First-principles data

| compound | space group | functional | result |
|---|---|---|---|
| rhombohedral Co$_{4}$GeSi$_{3}$ | R3 | PBE | volume of the unit cell (hexagonal axes) 270.8 Å³; number of formula units Z 3 |
| monoclinic TiTaAl$_{6}$ | C2/m | PBEsol | volume of the unit cell (16 atoms) 249.9 Å³; volume per atom 15.62 Å³ |
| Hf2ZrTiO8 | Amm2 | MACE-MPA-0 (machine-learned potential) | volume of the unit cell 268.5 Å³; number of formula units Z 2 |
| B2 PdCu | Pm-3m | r2SCAN | volume of the unit cell 26.46 Å³; number of atoms in the cell 2 |
| tetragonal ZnIn$_{2}$Se$_{4}$ | P-42m | HSE06 | volume of the unit cell 193.4 Å³; number of atoms in the cell 7; volume per atom 27.63 Å³ |
| monoclinic TlCuO | C2/c | r2SCANh | volume of the unit cell (Z = 16) 937.0 Å³; volume per atom 19.52 Å³ |
| HfNi5 | F-43m | r2SCAN | volume of the unit cell (24 atoms) 289.9 Å³; volume per atom 12.08 Å³ |
| monoclinic SiO$_{2}$ | C2/c | PBE+D3 | volume of the unit cell (Z = 8) 312.0 Å³ |
| SrAu2SiSSe3 | P1 | PBEsol | volume of the unit cell 199.1 Å³; number of formula units Z 1; volume per atom 24.89 Å³ |
| YZrCu2 | Fm-3m | r2SCAN+D3(BJ)-ATM | volume of the unit cell (16 atoms) 298.9 Å³ |
| cubic Ga$_{3}$AlN$_{4}$ | P-43m | GFN1-xTB (tight binding) | volume of the unit cell (8 atoms) 102.0 Å³ |
| PrCuSn2 | Cmcm | r2SCAN | volume of the unit cell 382.1 Å³; number of formula units Z 4 |
| monoclinic ZrTi$_{4}$N$_{6}$ | C2/m | r2SCAN | volume of the unit cell 234.1 Å³; number of atoms in the cell 22; volume per atom 10.64 Å³ |
| Ti$_{3}$C$_{2}$Sn MAX phase | P6$_{3}$/mmc | SCAN+rVV10 | volume of the unit cell (12 atoms) 157.3 Å³ |
| wulfenite (PbMoO4) | I41/a | optB86b-vdW | volume of the unit cell (24 atoms) 354.1 Å³ |
| wurtzite GaP | P6$_{3}$mc | GFN1-xTB (tight binding) | volume of the unit cell (Z = 2) 90.13 Å³ |
| cubic ScTiAl$_{6}$ | Fm-3m | r2SCAN | volume of the unit cell 519.0 Å³; number of formula units Z 4 |
| tetragonal MoTiCN | P4/mmm | PET-OMat-S (machine-learned potential) | volume of the unit cell 40.30 Å³; number of atoms in the cell 4 |
| monoclinic InGaS$_{2}$ | P2$_{1}$/m | PET-OMAD-S (machine-learned potential) | volume of the unit cell 213.7 Å³; number of atoms in the cell 8 |
| trigonal La$_{2}$GeI$_{2}$ | P-3m1 | MACE-MPA-0+D3(BJ) (machine-learned potential) | volume of the unit cell (5 atoms) 180.9 Å³ |
| PtN2 | Pa-3 | LDA | volume of the unit cell (Z = 4) 109.0 Å³ |
| hexagonal TiGe$_{3}$N$_{5}$ | P6$_{3}$/mmc | r2SCAN | volume of the unit cell 202.5 Å³; number of formula units Z 2; volume per atom 11.25 Å³ |
| Sc2Pd5Ag | Pbam | r2SCAN | volume of the unit cell 255.2 Å³; number of atoms in the cell 16; volume per atom 15.95 Å³ |
| Bi4Cu4O4S5 | P4/mmm | r2SCAN+rVV10 | volume of the unit cell (17 atoms) 287.3 Å³; volume per atom 16.90 Å³ |